DFT results

Q: What does r²SCAN+rVV10 give for K2CeMgSe4 (#10)?
A: The calculated energy band gap is 1.05 eV.

Task: estimate the r²SCAN+rVV10 result for CsCuTiSe3 (P21/m).
Answer: calculated energy band gap 0.19 eV

Task: estimate the r²SCAN+U result for Sr2NiFeO6 (Fm-3m).
Answer: calculated energy band gap 0.00 eV

Q: What does HSE12+SOC give for YRu2GeSi (I4mm) (+1% biaxial strain in the (001) plane)?
A: The calculated energy band gap is 0.00 eV.